Simulation summary

At the DFT (PBEsol) level, GaSi₃Sr₂ (space group No. 156) shows a magnetic moment of 0.00 μB/formula unit. At the r2SCAN+rVV10 level, cotunnite-type Cl₂Sn (space group No. 62) shows a total spin moment of 0.00 μB/formula unit. At the r2SCAN+rVV10 level, MoReSe₄ (space group No. 187) (remark: another spin order may be lower) shows a net moment of 0.99 μB/formula unit. At the r2SCAN+U level, Ga₂MnO₆Sr (space group No. 14) (remark: the magnetic order is undecided) shows a magnetic moment of 0.00 μB per formula unit. At the HSEsol level, Au₃Se₂Tl (space group No. 164) shows a magnetic moment of 0.00 μB/formula unit. At the r2SCAN+U level, Fe₂LuO₄ (space group No. 166) (remark: in its own antiferromagnetic order) shows a total spin moment per formula unit of 0.00 μB. At the r2SCAN+rVV10 level, Cs₃RbSe₂ (space group No. 26) shows a total magnetic moment of 0.00 μB per formula unit. At the r2SCAN+rVV10 level, Hf₂N₄V (space group No. 194) (remark: the magnetic order is undecided) shows a magnetic moment per formula unit of 0.89 μB.